Computed values

* Ba2ThTcO6 [Fm-3m]: r2SCAN meta-GGA Curie–Weiss temperature -218 K